First-principles data

When CuSbSe (space group Pmn2_1) is calculated with r2SCAN, the volume of the unit cell (Z = 2) is 128.3 Å³.

When TaW8Mo3 (space group C2/m) is calculated with r2SCAN, the unit cell volume (24 atoms) is 384.0 Å³ and the volume per atom is 16.00 Å³.

When ScZr2In3 (space group Cmmm) is calculated with PET-OMat-S (machine-learned potential), the unit cell volume (12 atoms) is 267.2 Å³ and the volume per atom is 22.27 Å³.

When Cr2GaC MAX phase is calculated with revTPSS, the conventional cell volume (Z = 2) is 86.10 Å³.

When Mo2Ir (space group Fm-3m) is calculated with PET-OMat-S (machine-learned potential), the volume of the unit cell is 218.5 Å³ and the number of formula units Z is 4.

We ran HSE06+D3 on Sr2Bi2S5 (space group Pnma) and found that its unit-cell volume (36 atoms) is 890.3 Å³.

We ran r2SCAN on LiCoN (space group Pnma) and found that its volume of the conventional unit cell is 120.8 Å³, its number of atoms in the cell is 12 and its volume per atom is 10.07 Å³.

When MnFeNi4Pt2 (space group P-4m2) is calculated with PBE, the unit cell volume is 101.1 Å³ and the number of formula units Z is 1.